Simulation summary

compound, space group, functional, remark, result
Li₂Pb₂S₃, No. 12, LDA, doubtful: it relaxed to a cell whose proportions differ from the given one's by over 8%, unit cell volume 295.9 Å³; number of formula units Z 2
zircon-type ScPO₄, -, PET-MAD-S 1.6 (machine-learned potential), -, volume of the unit cell 252.1 Å³; number of atoms in the cell 24
NiPdSb, No. 129, PBE, -, unit cell volume 100.3 Å³; number of formula units Z 2
KF3, I4/mcm, r2SCAN+rVV10, -, volume of the conventional unit cell (16 atoms) 242.4 Å³; volume per atom 15.15 Å³
Fe2Pd8Co, C2/m, r²SCAN, -, unit cell volume 315.3 Å³; number of formula units Z 2
Mn₂Pt₈Si₃, No. 139, r²SCAN, -, unit cell volume (26 atoms) 396.2 Å³; volume per atom 15.24 Å³
HgMgSeTe, No. 160, PBEsol, -, conventional cell volume (hexagonal axes) 365.6 Å³; number of atoms in the cell 12; volume per atom 30.47 Å³
SeO2, P21, r2SCAN+rVV10, -, cell volume 88.86 Å³; number of formula units Z 2
LaOs₄Sb₁₂, No. 204, RPBE, -, unit cell volume 853.1 Å³; number of formula units Z 2
TlLaIn₄I₈, No. 82, r2SCAN+rVV10, -, unit cell volume 1072 Å³; number of atoms in the cell 28
Rh2PtNiAl4, R-3m, MACE-MPA-0 (machine-learned potential), -, "unit cell volume (hexagonal axes, Z = 3) 323.9 Å³"
RhNiAl, No. 69, r²SCAN, -, conventional cell volume 359.1 Å³; number of atoms in the cell 24; volume per atom 14.96 Å³
MgCd₂O₃, No. 8, PBE+D3, -, unit cell volume (24 atoms) 362.4 Å³
Y₄Ga₃Sn, No. 44, r²SCAN, -, volume of the conventional unit cell (16 atoms) 396.6 Å³
SrMnRhP₂, No. 119, r²SCAN, -, unit-cell volume (10 atoms) 176.9 Å³
Ti₅Re₄Rh, No. 123, r²SCAN, -, volume of the unit cell 149.2 Å³; number of formula units Z 1
K3H2, P-3m1, r²SCAN, -, cell volume 155.7 Å³; number of atoms in the cell 5
ZnGe₅As₂, No. 3, r2SCAN+rVV10, -, unit cell volume (Z = 6) 1079 Å³
Ir, No. 166, PET-OMAD-S (machine-learned potential), -, unit cell volume (hexagonal axes) 126.3 Å³; number of atoms in the cell 9
K₂N₃I, No. 127, PBEsol, -, cell volume 277.5 Å³; number of formula units Z 2
TlFe(CO₃)(SeO₃), No. 148, r2SCAN+U+rVV10, -, unit-cell volume (hexagonal axes) 830.4 Å³; number of formula units Z 6
ScCmO₃, No. 62, r²SCAN, -, volume of the unit cell 256.8 Å³; number of atoms in the cell 20; volume per atom 12.84 Å³
AgCdInS₃, No. 9, r²SCAN, -, unit cell volume 599.3 Å³; number of formula units Z 4
HfNi2Sb, P63/mmc, PBE, -, volume of the conventional unit cell 127.3 Å³; number of formula units Z 2